Simulation summary

With r2SCAN meta-GGA, we obtain for D019 WIr3 a r.m.s. band velocity at the Fermi level of 0.52 ×10⁶ m/s, an electron–phonon coupling-weighted log-average phonon energy ħω_log of 18 meV, a root-mean-square phonon energy ħω_2 weighted by electron–phonon coupling of 19 meV, a λ⟨ω²⟩ of 150 meV², a phonon energy at which the cumulative electron-phonon coupling λ(ω) reaches half its total of 19 meV and a phonon cutoff energy of 26 meV.
With r2SCAN meta-GGA, we obtain for NiIr8 [I4/mmm, #139] a r.m.s. band velocity at the Fermi level of 0.44 ×10⁶ m/s, an electron–phonon coupling-weighted log-average phonon energy ħω_log of 17 meV, a root-mean-square phonon energy ħω_2 weighted by electron–phonon coupling of 18 meV, a λ⟨ω²⟩ of 150 meV², a phonon energy at which the cumulative electron-phonon coupling λ(ω) reaches half its total of 17 meV and a phonon cutoff energy of 26 meV.
Calculations on HoRh2Ge2 [I4/mmm] with r2SCAN meta-GGA yield a r.m.s. band velocity at the Fermi level of 0.46 ×10⁶ m/s, an electron–phonon coupling-weighted log-average phonon energy ħω_log of 16 meV, a root-mean-square phonon energy ħω_2 weighted by electron–phonon coupling of 20 meV, a λ⟨ω²⟩ of 160 meV², a phonon energy at which the cumulative electron-phonon coupling λ(ω) reaches half its total of 15 meV and a phonon cutoff energy of 36 meV.
With r2SCAN meta-GGA, we obtain for PrPdCd [P-62m, #189] a r.m.s. band velocity at the Fermi level of 0.39 ×10⁶ m/s, an electron–phonon coupling-weighted log-average phonon energy ħω_log of 9.6 meV, a root-mean-square phonon energy ħω_2 weighted by electron–phonon coupling of 11 meV, a λ⟨ω²⟩ of 60 meV², a phonon energy at which the cumulative electron-phonon coupling λ(ω) reaches half its total of 10 meV and a phonon cutoff energy of 20 meV.
With r2SCAN meta-GGA, we obtain for Nb4GaC3 [P63/mmc] a r.m.s. band velocity at the Fermi level of 0.46 ×10⁶ m/s, an electron–phonon coupling-weighted log-average phonon energy ħω_log of 29 meV, a root-mean-square phonon energy ħω_2 weighted by electron–phonon coupling of 41 meV, a λ⟨ω²⟩ of 690 meV², a phonon energy at which the cumulative electron-phonon coupling λ(ω) reaches half its total of 25 meV and a phonon cutoff energy of 82 meV.